Computed values

Q: What does r²SCAN+rVV10 give for tetragonal CdSnAs$_{2}$(110) covered by orthorhombic RuB$_{2}$(001) (remark: this method failed a lab check: work of separation)?
A: The work of interfacial separation is 2.14 J m⁻².

Task: estimate the r²SCAN+rVV10 result for cubic Al(111) covered by hexagonal Nb$_{4}$AlC$_{3}$(0001).
Answer: work of interfacial separation 3.73 J m⁻², minimum distance across the interface d$_{min}$ 2.70 Å and CPD 0.498 eV

Q: What does r²SCAN+rVV10 give for the Mo(110)/ZnAl$_{2}$O$_{4}$(001) interface (remark: this method failed a lab check: a work of adhesion's change between two substrates)?
A: The work of separation (WoS) is 1.24 J m⁻², the work of adhesion (lesser of the work of separation and twice the metal surface energy) is 1.24 J m⁻² and the angle of contact is 129 °.

Task: estimate the r²SCAN+rVV10 result for cubic Ir(111) covered by cubic Mo$_{3}$Ga(111).
Answer: work of interfacial separation 5.40 J m⁻², minimum distance across the interface d$_{min}$ 2.54 Å and CPD -1.58 eV

Q: What does r²SCAN+rVV10 give for hexagonal Hf(10$\bar{1}$1) covered by hexagonal Pd$_{2}$Ge(11$\bar{2}$1)?
A: The work of interfacial separation is 3.96 J m⁻², the minimum distance across the interface d$_{min}$ is 2.67 Å and the CPD is 0.94 eV.

Task: estimate the r²SCAN+rVV10 result for tetragonal BaMoO$_{4}$(001) covered by cubic KMgF$_{3}$(100).
Answer: work of interfacial separation 0.887 J m⁻², minimum distance across the interface d$_{min}$ 2.16 Å and interfacial dipole shift 0.551 eV

Q: What does r²SCAN+rVV10 give for rhombohedral Sr$_{3}$V$_{2}$O$_{8}$(0001) covered by rhombohedral Al$_{2}$O$_{3}$(0001)?
A: The work of interfacial separation is 1.92 J m⁻², the minimum distance across the interface d$_{min}$ is 1.79 Å and the interfacial dipole shift is 2.23 eV.

Task: estimate the r²SCAN+rVV10 result for cubic MgO(100) covered by trigonal ZrTe$_{2}$(0001) (remark: this method failed a lab check: work of separation).
Answer: work of interfacial separation 0.327 J m⁻²

Q: What does r²SCAN+rVV10 give for the Cr(110)/Hf-ended SrHfO$_{3}$(010) interface (remark: this method failed a lab check: a work of adhesion's change between two substrates)?
A: The work of separation (WoS) is 1.70 J m⁻², the work of adhesion (lesser of the work of separation and twice the metal surface energy) is 1.70 J m⁻² and the angle of contact is 117 °.

Q: What does r²SCAN+rVV10 give for tetragonal TiAl$_{3}$(112) covered by cubic CoSi$_{2}$(110)?
A: The work of interfacial separation is 3.28 J m⁻², the minimum distance across the interface d$_{min}$ is 2.29 Å and the CPD is 0.81 eV.

Q: What does r²SCAN+rVV10 give for tetragonal HfO$_{2}$(100) covered by hexagonal GaN(11$\bar{2}$0)?
A: The work of interfacial separation is 1.38 J m⁻², the minimum distance across the interface d$_{min}$ is 1.90 Å and the interfacial dipole shift is 1.25 eV.

Task: estimate the r²SCAN+rVV10 result for orthorhombic P$_{2}$O$_{5}$(100) covered by cubic Co$_{2}$FeAl(110) (remark: this method failed a lab check: work of separation).
Answer: work of interfacial separation 0.24 J m⁻²

Task: estimate the r²SCAN+rVV10 result for tetragonal Tb$_{2}$O$_{2}$Te(101) covered by cubic ZnS(110).
Answer: work of interfacial separation 0.71 J m⁻², minimum distance across the interface d$_{min}$ 2.00 Å and interfacial dipole shift 2.14 eV

Q: What does r²SCAN+rVV10 give for cubic C(100) covered by monoclinic HfSe$_{3}$(001), fit 2?
A: The work of interfacial separation is 0.673 J m⁻², the minimum distance across the interface d$_{min}$ is 1.96 Å and the interfacial dipole shift is -0.426 eV.

Task: estimate the r²SCAN+rVV10 result for rhombohedral B$_{13}$C$_{2}$(0001) covered by hexagonal Nd(0001).
Answer: work of interfacial separation 4.22 J m⁻², minimum distance across the interface d$_{min}$ 2.50 Å and CPD -1.80 eV

Task: estimate the r²SCAN+rVV10 result for F-43m CdS(110) on F-43m ThNiSn(110).
Answer: work of interfacial separation 1.58 J m⁻², minimum distance across the interface d$_{min}$ 2.31 Å and interfacial dipole shift 1.10 eV

Q: What does r²SCAN+rVV10 give for trigonal BaSb$_{2}$O$_{6}$(10$\bar{1}$1) covered by orthorhombic Si$_{2}$N$_{2}$O(110)?
A: The work of interfacial separation is 1.71 J m⁻², the minimum distance across the interface d$_{min}$ is 1.70 Å and the interfacial dipole shift is 1.38 eV.

Task: estimate the r²SCAN+rVV10 result for tetragonal AgAlSe$_{2}$(103) covered by tetragonal CuGaTe$_{2}$(103).
Answer: work of separation (WoS) 1.37 J m⁻², closest atomic contact across the interface 2.43 Å and potential step due to the interface dipole -0.64 eV

Task: estimate the r²SCAN+rVV10 result for cubic MgAu(110) covered by cubic Pt(110).
Answer: work of interfacial separation 3.38 J m⁻², minimum distance across the interface d$_{min}$ 2.52 Å and CPD 1.25 eV

Q: What does r²SCAN+rVV10 give for the Pt(111)/BP(110) interface (remark: this method failed its lab check)?
A: The work of separation (WoS) is 3.30 J m⁻² and the work of adhesion (lesser of the work of separation and twice the metal surface energy) is 3.30 J m⁻².

Q: What does r²SCAN+rVV10 give for tetragonal BaTe$_{3}$(100) covered by orthorhombic Ag$_{3}$PSe$_{4}$(010)?
A: The work of interfacial separation is 0.403 J m⁻², the minimum distance across the interface d$_{min}$ is 2.91 Å and the interfacial dipole shift is 0.307 eV.

Q: What does r²SCAN+rVV10 give for the W(110)/V-ended SrVO$_{3}$(001) interface?
A: The work of separation (WoS) is 3.62 J m⁻², the work of adhesion (lesser of the work of separation and twice the metal surface energy) is 3.62 J m⁻², the angle of contact is 94 ° and the equilibrium interfacial distance d$_{0}$ is 1.77 Å.

Q: What does r²SCAN+rVV10 give for cubic AlAs(110) covered by hexagonal MnTe(11$\bar{2}$0), fit 3?
A: The work of interfacial separation is 0.535 J m⁻², the minimum distance across the interface d$_{min}$ is 2.62 Å and the interfacial dipole shift is -0.0843 eV.

Task: estimate the r²SCAN+rVV10 result for orthorhombic CaSnO$_{3}$(010) covered by orthorhombic CoB(210) (remark: this method failed a lab check: work of separation).
Answer: work of interfacial separation 1.85 J m⁻²